Calculated properties

Within HSE06 hybrid DFT, Zn7Se6Te in Imm2 is found to have a volume of 23.9 Å³ per atom.